First-principles data

Formula & Space group & Case & Functional & Remark & Result \\
\hline
rhombohedral Mn$_{2}$InPaO$_{6}$ & No. 146 & - & r²SCAN+U & - & energy of formation -2.63 eV/atom \\
breathing pyrochlore CuInCr$_{4}$Se$_{8}$ & - & - & r²SCAN & - & site moments (Cu) -0.09 μB; site moments (Cr) 2.94 μB \\
tetragonal MgInAlTe$_{4}$ & No. 82 & - & r²SCAN+rVV10 & without LO-TO splitting & top optical phonon 323 cm-1 \\
Y3Rh2Cu & P4/mmm & - & r²SCAN & - & field gradient Vzz (Rh) 0.47 ×10²¹ V/m²; field gradient's asymmetry (Rh) 0.00; field gradient Vzz (Cu) 0.70 ×10²¹ V/m²; field gradient's asymmetry (Cu) 0.00; quadrupole coupling size (Cu) 3.72 MHz; highest NQR line (Cu) 1.86 MHz \\
TlNdMo2O8 & P4/nnc & - & r²SCAN & 4f levels left out & energy above hull 0.0 meV/atom; density 5.86 g/cm³; formation energy with spin-orbit coupling -2.413 eV/atom \\
orthorhombic Cs$_{2}$AgBi & No. 63 & - & r²SCAN+rVV10 & - & electrons per atom (filled shells, Cs 5p) 6.0; band centre from the valence band top (filled shells, Cs 5p) -9.65 eV; electrons per atom (filled shells, Ag 4d) 9.9; band centre from the valence band top (filled shells, Ag 4d) -3.88 eV; electrons per atom (filled shells, Bi 6s) 1.8; band centre from the valence band top (filled shells, Bi 6s) -9.70 eV \\
monoclinic VSe$_{2}$ & No. 12 & - & r²SCAN+rVV10 & - & net moment 0.37 μB/atom \\
tetragonal Be$_{2}$SnSiP$_{4}$ & No. 82 & - & HSE06, with r²SCAN's spin-orbit correction & - & calculated band gap in the cell 1.61 eV \\
tetragonal Zr$_{4}$Nb$_{3}$ & No. 139 & - & HSE06 & - & calculated band gap 0.00 eV \\
In2GaI3 & Immm & - & r²SCAN+rVV10 & - & mean Bader charge (In) 0.62 e; mean Bader charge (Ga) 0.56 e; mean Bader charge (I) -0.60 e \\
trigonal PdAuCuSn$_{2}$ & No. 156 & (11$\bar{2}$0) surface, 8.8-Å-thick slab & AM05 & - & calculated band gap 0.00 eV \\
monoclinic NaTl$_{3}$Th$_{2}$Te$_{6}$ & No. 12 & - & r²SCAN+rVV10 & - & field gradient Vzz (Na) -0.15 ×10²¹ V/m²; field gradient's asymmetry (Na) 0.59; quadrupole coupling size (Na) 0.377 MHz; highest NQR line (Na) 0.199 MHz; field gradient Vzz (Th) -1.47 ×10²¹ V/m²; field gradient's asymmetry (Th) 0.30 \\
rhombohedral LaMgPd$_{4}$Ga$_{2}$ & No. 166 & - & r²SCAN & - & field gradient Vzz (La) -13.4 ×10²¹ V/m²; field gradient's asymmetry (La) 0.00; quadrupole coupling size (La) 66.9 MHz; highest NQR line (La) 14.3 MHz; field gradient Vzz (Mg) 0.28 ×10²¹ V/m²; field gradient's asymmetry (Mg) 0.00 \\
La5P4S & I4/mmm & - & r²SCAN+rVV10 & - & interband ε2 (3 eV) 6.2; interband ε2 (5 eV) 6.5 \\
monoclinic KFeNbTe$_{3}$ & No. 11 & - & r²SCAN+rVV10 & - & sizes of spin moments (with spin-orbit coupling, Fe) 2.94 μB; sizes of spin moments (with spin-orbit coupling, Nb) 0.69 μB; net spin moment (with spin-orbit coupling) 2.00 μB per formula unit \\
cubic ZrMoMn$_{4}$ & No. 216 & - & r²SCAN & - & mean Bader basin volume (Zr) 14.3 Å³; mean Bader basin volume (Mo) 20.0 Å³; mean Bader basin volume (Mn) 14.2 Å³ \\
tetragonal Ti$_{5}$RuPd$_{4}$ & No. 123 & - & r²SCAN & - & mean Bader charge (Ti) 1.35 e; mean Bader charge (Ru) -1.54 e; mean Bader charge (Pd) -1.30 e \\
rhombohedral MgSe$_{2}$ & No. 166 & - & HSE06 & - & calculated least direct gap 0.88 eV; calculated band gap with spin-orbit coupling 0.72 eV \\
orthorhombic Ag$_{7}$O$_{8}$(NO$_{3}$) & No. 42 & - & r²SCAN & - & density 6.50 g/cm³ \\
a-Si–Ca–O–N (35.6 at.% Si, 4.4 at.% Ca, 28.8 at.% O and 31.2 at.% N) & - & - & r²SCAN+rVV10 & a learned potential made the glass & density 2.82 g/cm³ \\
tetragonal TaZr$_{4}$Zn$_{3}$ & No. 123 & - & PBEsol & - & volume 18.4 Å³/atom \\
KRb3Cl4F4 & Amm2 & - & PBEsol & doubtful & hole mass (harmonic mean over directions) 3.707 m_e \\
Y3Ru2Ge3 & Cmcm & - & r²SCAN & - & permittivity at 633 nm (ε1) 4.3; permittivity at 633 nm (ε2) 14 \\
Hf2Ni2Al & Cmmm & - & r²SCAN & - & volume 16.1 Å³/atom \\
rhombohedral MnFe$_{6}$Co & No. 166 & - & r²SCAN & - & quadrupole coupling size (Co) 1.56 MHz; highest NQR line (Co) 0.335 MHz \\
orthorhombic Cs$_{2}$RbSnSb$_{2}$ & No. 72 & - & r²SCAN+rVV10 & - & mean Bader basin volume (Cs) 45.6 Å³; mean Bader basin volume (Rb) 30.1 Å³; mean Bader basin volume (Sn) 30.1 Å³; mean Bader basin volume (Sb) 56.8 Å³ \\
triclinic AgCuCd$_{2}$F$_{8}$ & No. 2 & - & r²SCAN shifted to the HSE06 gap & - & refractive index at 589 nm (at 49° from b) 1.57; refractive index at 589 nm (at 44° from c) 1.71; refractive index at 589 nm (at 42° from b) 1.75 \\
tetragonal Li$_{2}$AgTaTe$_{4}$ & No. 111 & - & HSE06 & - & calculated least direct gap 2.07 eV \\
orthorhombic Pb$_{2}$NiNpO$_{8}$ & No. 65 & - & r²SCAN+U & - & electron density of states mass 2.6 m_e; effective density of conduction states at 300 K 1e+20 per cm³; distance to the next conduction band of its spin 0.03 eV; hole density of states mass 26 m_e; effective density of valence states at 300 K 3.3e+21 per cm³; distance to the next valence band of its spin 0.19 eV \\
cubic CrRuIrGa & No. 216 & (110) surface, 10.5-Å-thick slab & BEEF-vdW & not the ground state & density of states within about 0.2 eV of the Fermi level 0.863 states/eV per atom; spin polarisation near the Fermi level 46.12 %; largest spin moment on one atom 2.363 μB \\
cubic Ca$_{2}$NiSn$_{6}$ & No. 225 & - & r²SCAN & - & calculated band gap 0.00 eV \\
rhombohedral Sn$_{2}$GeSi$_{3}$N$_{8}$ & No. 160 & neutral vacant tin site (Va$_\text{Sn}$) (4-fold site), simulation box of 28 atoms & GAM & doubtful: the moment doesn't fit the electron count, so bands are partly filled on this k-mesh & net spin moment of the cell 2.869 μB; largest spin moment on one atom 0.550 μB \\